First-principles data

compound & symmetry & theory & result \\
\hline
CuZnCoF6 & C2/c & r2SCAN+U & mean on site force constant (Cu) 197 N/m; mean on site force constant (Zn) 184 N/m; mean on site force constant (Co) 219 N/m; mean on site force constant (F) 112 N/m \\
IrEuGe2 & Cmcm & DFT-r2SCAN & mean on site force constant (Eu) 71 N/m; mean on site force constant (Ir) 197 N/m; mean on site force constant (Ge) 129 N/m \\
Ca3WO6 & R-3 & DFT-r2SCAN & mean on site force constant (Ca) 151 N/m; mean on site force constant (W) 602 N/m; mean on site force constant (O) 203 N/m \\
CoNiSrF6 & P-31c & r2SCAN+U & mean on site force constant (Sr) 123 N/m; mean on site force constant (Ni) 243 N/m; mean on site force constant (Co) 216 N/m; mean on site force constant (F) 104 N/m \\
PrBi2O4I & P4/mmm & DFT-r2SCAN & mean on site force constant (Pr) 195 N/m; mean on site force constant (Bi) 184 N/m; mean on site force constant (O) 135 N/m; mean on site force constant (I) 38 N/m \\
ZnY2Se4 spinel & - & r2SCAN+rVV10 & mean on site force constant (Y) 131 N/m; mean on site force constant (Zn) 72 N/m; mean on site force constant (Se) 102 N/m \\
CrCu6O8 & Pm-3 & r2SCAN+U & mean on site force constant (Cu) 245 N/m; mean on site force constant (Cr) 211 N/m; mean on site force constant (O) 213 N/m \\
Au15Pd & P-6m2 & DFT-r2SCAN & mean on site force constant (Pd) 90 N/m; mean on site force constant (Au) 95 N/m \\
Gd2S3-type yttrium oxide & - & DFT-r2SCAN & mean on site force constant (Y) 239 N/m; mean on site force constant (O) 157 N/m \\
UAgBa3S6 & R-3c & r2SCAN+rVV10 & mean on site force constant (Ag) 14 N/m; mean on site force constant (Ba) 71 N/m; mean on site force constant (U) 287 N/m; mean on site force constant (S) 88 N/m \\
Nb2O5 & P21/m & r2SCAN+rVV10 & mean on site force constant (Nb) 559 N/m; mean on site force constant (O) 244 N/m \\
Ag3AuTe2 & I4132 & DFT-r2SCAN & mean on site force constant (Ag) 32 N/m; mean on site force constant (Au) 84 N/m; mean on site force constant (Te) 87 N/m \\